DFT results

* Pb23SnO24 (Amm2): HSE06+D3 conventional cell volume (Z = 2) 1823 Å³, volume per atom 18.99 Å³
* In2Rh3Ti (No. 123): r2SCAN meta-GGA cell volume V (6 atoms) 95.70 Å³